Q: What does DFT (r2SCAN) give for monoclinic Ag3F5 (space group C2/m, monoclinic)?
A: The magnetic moment per atom is 0.12 Bohr magnetons per atom.

Task: estimate the DFT (r2SCAN) result for tetragonal Ti9ZnGa2 (space group P4/mmm, tetragonal).
Answer: magnetic moment per atom 0.00 Bohr magnetons per atom

Task: estimate the r²SCAN+SOC result for trirutile Ta2VO6 ((100) plane strained biaxially by +2%) (remark: not the ground state).
Answer: magnetic moment per atom 0.33 Bohr magnetons per atom

Task: estimate the DFT (r2SCAN) result for Ti2SiN4 (space group P21/c).
Answer: magnetic moment per atom 0.00 Bohr magnetons per atom

Task: estimate the DFT (r2SCAN) result for rhombohedral SrNi2Ge (space group R-3m, rhombohedral).
Answer: magnetic moment per atom 0.00 Bohr magnetons per atom

Task: estimate the DFT (r2SCAN) result for tetragonal Ca2MnIr4Si3 (space group P-4m2, tetragonal).
Answer: magnetic moment per atom 0.00 Bohr magnetons per atom

Q: What does r²SCAN+rVV10 give for monoclinic Sr2Mg3Se5 (space group P2/m, monoclinic)?
A: The magnetic moment per atom is 0.00 Bohr magnetons per atom.

Q: What does DFT (r2SCAN) give for tetragonal Sc3AgAl2 (space group P4/mmm, tetragonal)?
A: The magnetic moment per atom is 0.00 Bohr magnetons per atom.

Q: What does DFT (r2SCAN) give for hexagonal ScTaFe4 (space group P-6m2, hexagonal)?
A: The magnetic moment per atom is 1.24 Bohr magnetons per atom.

Task: estimate the r²SCAN+rVV10 result for MnSi2Bi (space group P4/nmm).
Answer: magnetic moment per atom 0.00 Bohr magnetons per atom

Task: estimate the DFT-PBEsol result for CsNaMoCl6 (space group P312) (-1.2% biaxial strain in the (0001) plane).
Answer: magnetic moment per atom 0.22 Bohr magnetons per atom

Q: What does DFT-PBEsol give for orthorhombic Hf2ScMn3Ge3 (space group Amm2, orthorhombic)?
A: The magnetic moment per atom is 0.67 Bohr magnetons per atom.

Task: estimate the r²SCAN+rVV10 result for KTiF2Cl2 (space group P4/mmm).
Answer: magnetic moment per atom 0.17 Bohr magnetons per atom

Task: estimate the r²SCAN+rVV10 result for tetragonal CaGaN (space group P4/nmm, tetragonal).
Answer: magnetic moment per atom 0.00 Bohr magnetons per atom

Q: What does r²SCAN+U give for monoclinic BaLa4Cr4TiO15 (space group C2/c, monoclinic)?
A: The magnetic moment per atom is 0.00 Bohr magnetons per atom.

Task: estimate the hybrid DFT (HSE06) result for a film, in (010) orientation, of Mn2GeO4 (approximately 14 Å thick, with Zn on the outermost Mn sites).
Answer: magnetic moment per atom 0.95 Bohr magnetons per atom

Q: What does DFT (r2SCAN) give for tetragonal ZrTi2PdO (space group I4/mcm, tetragonal)?
A: The magnetic moment per atom is 0.00 Bohr magnetons per atom.

Q: What does DFT (r2SCAN) give for tetragonal Ba9In4H (space group I4/m, tetragonal)?
A: The magnetic moment per atom is 0.03 Bohr magnetons per atom.

Q: What does PBEsol+SOC give for tetragonal SrZrCo2 (space group P4/mmm, tetragonal) (at the lattice parameters of CaZrCo2)?
A: The magnetic moment per atom is 0.12 Bohr magnetons per atom.

Task: estimate the DFT (r2SCAN) result for rhombohedral GdBe3As3 (space group R-3, rhombohedral).
Answer: magnetic moment per atom 0.00 Bohr magnetons per atom

Q: What does DFT (r2SCAN) give for cubic Nb6FePt (space group Pm-3, cubic)?
A: The magnetic moment per atom is 0.00 Bohr magnetons per atom.

Q: What does DFT (r2SCAN) give for monoclinic Mn3AsCl2Br (space group Pm, monoclinic)?
A: The magnetic moment per atom is 2.11 Bohr magnetons per atom.

Q: What does DFT (r2SCAN) give for monoclinic Ga5Si (space group C2/m, monoclinic)?
A: The magnetic moment per atom is 0.00 Bohr magnetons per atom.

Q: What does DFT (r2SCAN) give for TiNiAu2 (space group Pmmn)?
A: The magnetic moment per atom is 0.00 Bohr magnetons per atom.

Task: estimate the DFT (r2SCAN) result for LiHf2N3 (space group Immm).
Answer: magnetic moment per atom 0.00 Bohr magnetons per atom

Task: estimate the DFT-PBEsol result for orthorhombic Ti6InBi (space group Amm2, orthorhombic).
Answer: magnetic moment per atom 0.00 Bohr magnetons per atom

Q: What does DFT (LDA) give for hexagonal Co3N (space group P6322, hexagonal) (under uniaxial strain of +1.5% in the [0001] direction, other dimensions fixed)?
A: The magnetic moment per atom is 0.59 Bohr magnetons per atom.

Task: estimate the DFT (r2SCAN) result for triclinic K3NaAg4(NO3)4F4 (space group P1, triclinic).
Answer: magnetic moment per atom 0.00 Bohr magnetons per atom

Task: estimate the hybrid DFT (HSE06) result for monoclinic ZnP2.
Answer: magnetic moment per atom 0.00 Bohr magnetons per atom

Task: estimate the DFT (r2SCAN) result for tetragonal FeIn2 (space group P4/mmm, tetragonal).
Answer: magnetic moment per atom 0.00 Bohr magnetons per atom

Q: What does DFT-PBEsol give for monoclinic CrAu4 (space group C2/m, monoclinic)?
A: The magnetic moment per atom is 0.00 Bohr magnetons per atom.

Q: What does DFT (r2SCAN) give for CaCuSn (space group Imm2)?
A: The magnetic moment per atom is 0.00 Bohr magnetons per atom.